First-principles data

1. Ge3Si (No. 12): DFT-r2SCAN volume of the unit cell 354.6 Å³, number of atoms in the cell 16
2. ZnCd3Hg2S6 (P1): DFT-r2SCAN unit cell volume 294.1 Å³, number of atoms in the cell 12
3. GaAl2B2P5 (No. 44): DFT (LDA) unit cell volume 323.0 Å³, number of atoms in the cell 20
4. Y6WO12 (No. 148): DFT-HSE06 unit-cell volume (hexagonal axes, 57 atoms) 765.5 Å³, volume per atom 13.43 Å³
5. beta-tin Ge (No. 141): DFT-HSE06 cell volume V 74.20 Å³, number of atoms in the cell 4
6. rocksalt TiN: DFT-PBE unit cell volume 76.63 Å³, number of atoms in the cell 8
7. bcc Fe: EAM (force field) volume of the conventional unit cell 23.54 Å³, number of atoms in the cell 2
8. BaCu2O2 (I41/amd): DFT (LDA) volume of the unit cell (20 atoms) 310.5 Å³
9. rutile (TiO2): PET-OMAD-S (machine-learned potential) volume of the conventional unit cell 61.90 Å³, number of atoms in the cell 6
10. In3AlSb3As (No. 25): DFT-PBEsol cell volume (8 atoms) 251.5 Å³
11. SbAs2Se2 (No. 166): vdW-DF-cx cell volume V (hexagonal axes) 352.2 Å³, number of formula units Z 3
12. W5RuIr4 (No. 123): PET-OMat-S (machine-learned potential) conventional cell volume (Z = 1) 151.5 Å³, volume per atom 15.15 Å³
13. CaAgZn (No. 62): DFT-r2SCAN unit cell volume (12 atoms) 261.5 Å³
14. YScAl2O6 (No. 164): DFT-r2SCAN cell volume V 110.2 Å³, number of atoms in the cell 10, volume per atom 11.02 Å³
15. NiPbO3 (No. 148): r2SCAN+rVV10 cell volume V (hexagonal axes) 426.8 Å³, number of formula units Z 6
16. MgCuAgTiS4 (No. 82): DFT-r2SCAN unit cell volume 336.4 Å³, number of formula units Z 2
17. KSnAs (No. 194): SevenNet-l3i5 (machine-learned potential) unit cell volume 215.1 Å³, number of formula units Z 2
18. TiCO4 (No. 65): DFT-PBEsol conventional cell volume (Z = 2) 97.36 Å³
19. Co2Pt2Ni3 (I4/mmm): DFT-r2SCAN unit cell volume 169.9 Å³, number of atoms in the cell 14, volume per atom 12.14 Å³
20. Pd2CuAl (No. 123): DFT-r2SCAN unit cell volume 54.32 Å³, number of formula units Z 1
21. Mo2CrB2H (P4/mbm): DFT-r2SCAN volume of the unit cell 110.6 Å³, number of atoms in the cell 12
22. Ta6W5Al (No. 71): HISS cell volume (Z = 2) 401.2 Å³
23. Ho4S3 (No. 166): DFT-r2SCAN cell volume (hexagonal axes) 473.1 Å³, number of formula units Z 3
24. cubic spinel ZnGa2O4: r2SCANh volume of the unit cell 572.3 Å³, number of formula units Z 8
25. Hf2BeB3 (No. 25): DFT-r2SCAN cell volume V (Z = 1) 63.06 Å³
26. Mg2AgF5 (No. 63): DFT (LDA) volume of the conventional unit cell 382.2 Å³, number of formula units Z 4, volume per atom 11.94 Å³
27. Li2Ni3Si (No. 212): DFT-PBE volume of the unit cell 296.9 Å³, number of formula units Z 4
28. SnSeS (No. 11): DFT-r2SCAN unit cell volume (Z = 2) 157.7 Å³
29. MoSn2Te6 (No. 148): DFT (LDA) unit cell volume (hexagonal axes) 778.1 Å³, number of formula units Z 3
30. WRu3CoSi5 (No. 99): DFT-r2SCAN conventional cell volume 123.0 Å³, number of formula units Z 1
31. NiRuAl2 (No. 225): DFT-r2SCAN cell volume (Z = 4) 199.8 Å³, volume per atom 12.49 Å³
32. Ti2Mo4Ge3C3 (No. 15): DFT-r2SCAN unit cell volume 635.0 Å³, number of formula units Z 4